Simulation summary

At the DFT-HSE06 level, Cs2AgPdCl5 (P4/mmm) shows a net spin moment of 0.00 μB per atom.
According to DFT-r2SCAN, ScBN2 (I-42d) has a volumetric mass density of 4.05 g/cc and an E_coh of 6.23 eV per atom.
At the MACE-MPA-0 (machine-learned potential) level, TiMoSiC (P63mc, #186) (remark: without LO-TO splitting) shows an ω_max(Γ) of 546 cm-1.
According to DFT-r2SCAN, Li4Mo3O11 (C2) (no spin) has an elastic shear modulus of 9 GPa and an E of 22 GPa.
According to SevenNet-l3i5 (machine-learned potential), ZrSiC2 (R3m) (+2.25% uniaxial strain along [0001]) has a ΔE vs. the undeformed cell of 4.990 meV atom⁻¹ and a tension-positive uniaxial stress of 5.157 GPa.
At the r2SCAN+U+rVV10 level, Cs3Fe2Cl7F2 (C2, #5) shows a maximum local moment m_max of 3.74 μB, a magnetic polarization J of 0.00 T and an energy gain of the FM state over the most stable alternative spin configuration of -43.4 meV per magnetic atom.
Experimentally, PdGa (P213) has a = 4.89 Å (FeSi type). At the DFT-PBEsol level, B20 PdGa shows a lattice parameter a of 4.880 Å, a volumetric mass density of 10.07 g/cc and a mean nearest-neighbour distance of 2.532 Å.
According to r2SCAN+rVV10, ordered Cd0.2Zn0.8Cl2 (P42/n, #86) has a ΔE_f of -1.40 eV per atom.
At the r2SCAN+rVV10 level, CaCu2Al3 (P6/mmm, #191) shows a ΔE_f of -0.35 eV per atom.
According to DFT-r2SCAN, Ba2CrRuO6 (P-6m2, #187) has a volumetric mass density of 6.51 g/cc, an energy relative to competing phases of 15 meV atom⁻¹ and an E_coh of 5.49 eV per atom.
At the a learned potential, quasi-harmonic to first order, on a structure that the potential relaxed and DFT didn't level, Zr3Nb2NiBi3 (P63/mcm, #193) shows an orientationally averaged coefficient of linear thermal expansion α at 300 K from a machine-learned interatomic potential of 10.4 ppm/°C, an average coefficient of linear thermal expansion between 300 and 1000 K from a machine-learned interatomic potential of 10.7 ppm/°C, a thermodynamic Grüneisen parameter at 300 K computed with a machine-learned interatomic potential of 2.05, a MLIP-predicted isochoric thermal pressure coefficient at 300 K of 4.03 MPa/K, a lattice thermal expansion coefficient (1/a)(da/dT) at 300 K with an ML potential of 9.9 ppm/°C and a coefficient of thermal expansion in the b direction at 300 K calculated with a machine learning interatomic potential of 9.9 ppm/°C.
According to DFT-r2SCAN, Pb2O3 (R-3) has a net spin moment of 0.00 μB per atom.